Simulation summary

rhombohedral Sn3W(PO4)6 (R3, #146) was studied in r2SCAN meta-GGA, where its volume of the conventional unit cell (hexagonal axes) equals 1407 Å³ and its number of atoms in the cell equals 102.
tetragonal Pb4MgSe2Te3 (I4mm, #107) was studied in DFT (PBEsol), where its volume of the conventional unit cell equals 601.3 Å³ and its number of formula units Z equals 2.
Within r²SCAN+U, clinopyroxene CaFeGe2O6 is found to have a volume of the conventional unit cell (Z = 4) of 486.8 Å³.
Within PET-OMat-S (machine-learned potential), trigonal CdMgSSe (P3m1, #156) is found to have a volume of the conventional unit cell of 105.6 Å³, a number of formula units Z of 1 and a volume per atom of 26.41 Å³.
rhombohedral Hf3W3Sb2 (R32, #155) was studied in PET-OMAD-S (machine-learned potential), where its volume of the conventional unit cell (hexagonal axes, 24 atoms) equals 438.9 Å³.
TiMo2ReS8 (Imm2) was studied in PBE+D3(BJ), where its volume of the conventional unit cell equals 414.4 Å³, its number of atoms in the cell equals 24 and its volume per atom equals 17.27 Å³.
orthorhombic HfTe4 (Ibam, #72) was studied in rev-vdW-DF2, where its volume of the conventional unit cell (20 atoms) equals 661.8 Å³.
tetragonal HoNiB4 (I4/mmm, #139) was studied in r2SCAN meta-GGA, where its volume of the conventional unit cell (48 atoms) equals 475.2 Å³ and its volume per atom equals 9.900 Å³.
TiSnS4 (Pc) was studied in PET-OMat-S (machine-learned potential) (remark: doubtful: it relaxed to a cell whose proportions differ from the given one's by over 8%), where its volume of the conventional unit cell equals 256.3 Å³, its number of formula units Z equals 2 and its volume per atom equals 21.36 Å³.
Within DFT-LDA, L12 YPt3 (Pm-3m) is found to have a volume of the conventional unit cell (Z = 1) of 65.56 Å³ and a volume per atom of 16.39 Å³.
Within EAM (force field), orthorhombic FeCo2Pt (Pmmm, #47) is found to have a volume of the conventional unit cell of 47.25 Å³ and a number of formula units Z of 1.
Within r2SCAN meta-GGA, tetragonal BeV2O6 (I41/acd, #142) is found to have a volume of the conventional unit cell of 1175 Å³ and a number of atoms in the cell of 72.
orthorhombic AcMgON (Pca21, #29) was studied in r2SCAN meta-GGA, where its volume of the conventional unit cell (Z = 4) equals 265.9 Å³.
Within DFT (PBEsol), rhombohedral ZnIn5 (R32, #155) is found to have a volume of the conventional unit cell (hexagonal axes) of 433.6 Å³ and a number of atoms in the cell of 18.
Within r²SCAN+rVV10, monoclinic C8H4Br6 (P21/c, #14) is found to have a volume of the conventional unit cell (36 atoms) of 595.8 Å³.
orthorhombic BaYCuO3 (Pbcm, #57) was studied in r²SCAN+rVV10, where its volume of the conventional unit cell (Z = 8) equals 842.9 Å³.
tetragonal TiW2O6 (P42/mnm, #136) was studied in r2SCAN meta-GGA, where its volume of the conventional unit cell (Z = 2) equals 195.5 Å³.
PrTiO2S (P4/mmm) was studied in MACE-MPA-0 (machine-learned potential) (remark: not the ground state), where its volume of the conventional unit cell equals 75.53 Å³ and its number of atoms in the cell equals 5.
Within rigid-ion Morse (force field), TiSi3O8 (P2/m) is found to have a volume of the conventional unit cell of 106.1 Å³ and a number of formula units Z of 1.
Within r²SCAN+rVV10, rhombohedral ZrTi3Se8 (R-3m, #166) is found to have a volume of the conventional unit cell (hexagonal axes) of 851.4 Å³ and a number of formula units Z of 3.
Within r2SCAN meta-GGA, LiMgTiOsO6 (R3) is found to have a volume of the conventional unit cell (hexagonal axes) of 303.3 Å³ and a number of atoms in the cell of 30.
rhombohedral La4Mg3Ga (R-3m, #166) was studied in DFT (PBEsol), where its volume of the conventional unit cell (hexagonal axes, 24 atoms) equals 683.3 Å³.
Within r²SCAN+U, orthorhombic MgCrVO4 (Imma, #74) is found to have a volume of the conventional unit cell of 295.1 Å³ and a number of formula units Z of 4.
rhombohedral silicon carbide (SiC) (R-3m, #166) was studied in PET-MAD-S 1.6 (machine-learned potential), where its volume of the conventional unit cell (hexagonal axes, 12 atoms) equals 129.6 Å³ and its volume per atom equals 10.80 Å³.
Within DFT-LDA, hexagonal TaCu3 (P63/mmc, #194) is found to have a volume of the conventional unit cell (8 atoms) of 100.9 Å³ and a volume per atom of 12.62 Å³.
9R-barium ruthenate was studied in PET-MAD-S 1.6 (machine-learned potential), where its volume of the conventional unit cell (hexagonal axes) equals 618.1 Å³, its number of formula units Z equals 9 and its volume per atom equals 13.74 Å³.
Within DFT (PBEsol), monoclinic Rb4IrO4 (C2/m, #12) is found to have a volume of the conventional unit cell of 379.6 Å³ and a number of atoms in the cell of 18.
Within DFT (PBEsol), orthorhombic Cs2Pb2I3Br3 (Pmc21, #26) is found to have a volume of the conventional unit cell (20 atoms) of 812.9 Å³.
Sr4GaSi3 (Pmm2) was studied in r2SCAN meta-GGA, where its volume of the conventional unit cell (8 atoms) equals 228.6 Å³ and its volume per atom equals 28.58 Å³.
Within r2SCAN meta-GGA, face-centered cubic elemental silver is found to have a volume of the conventional unit cell (4 atoms) of 69.45 Å³ and a volume per atom of 17.36 Å³.
Mo2SeTe3 (P-6m2) was studied in rev-vdW-DF2, where its volume of the conventional unit cell (12 atoms) equals 291.7 Å³ and its volume per atom equals 24.31 Å³.
monoclinic Ni3Ge4 (C2/m, #12) was studied in r2SCAN meta-GGA, where its volume of the conventional unit cell equals 196.6 Å³ and its number of formula units Z equals 2.